Simulation summary

r2SCAN+SOC predicts that CsSbSTe (R3m, No. 160) has a volume of the unit cell (hexagonal axes, 12 atoms) of 412.2 Å³. vdW-DF2 predicts that MgNa2SiTe4 (I-42m, No. 121) has a unit cell volume of 525.1 Å³ and a number of atoms in the cell of 16.